| Formula | Symmetry | Theory | Result |
|---|---|---|---|
| Tl2ZnCl4 | P21 | PET-OMat-S (machine-learned potential) | volume of the conventional unit cell (Z = 2) 453.2 Å³ |
| CaCu2O2 | I41/amd | DFT-PBE | unit-cell volume 272.9 Å³; number of atoms in the cell 20 |
| rhombohedral magnesium hafnate | R3̄ | DFT-PBEsol | cell volume (hexagonal axes) 342.9 Å³; number of formula units Z 6; volume per atom 11.43 Å³ |
| monoclinic Li₂CdSiS₂Te₂ | C2 | SG4 | unit-cell volume (16 atoms) 387.5 Å³ |
| MgLaAgSi2 | F222 | DFT-PBEsol | unit cell volume (Z = 4) 395.6 Å³ |
| orthorhombic Ba₂CaF₆ | Immm | DFT-r2SCAN | unit cell volume (18 atoms) 315.9 Å³ |
| trigonal ordered Cs₀.₅Rb₀.₅Cl | P3̄m1 | DFT-PBE | unit cell volume (4 atoms) 167.0 Å³ |
| cubic Rh₇In | Fm3̄m | WC | unit cell volume (Z = 4) 458.2 Å³ |
| monoclinic Be₃HCl₅ | C2/m | r2SCAN+rVV10 | conventional cell volume 745.9 Å³; number of atoms in the cell 36 |
| tetragonal Sr₂HfNbS₆ | P4/mmm | optB88-vdW | unit cell volume 236.9 Å³; number of formula units Z 1 |
| rhombohedral silver bifluoride | R3̄m | DFT-PBEsol | conventional cell volume (hexagonal axes) 165.8 Å³; number of atoms in the cell 12 |
| Pd6Cu | R-3 | AM05 | volume of the unit cell (hexagonal axes, Z = 3) 296.0 Å³ |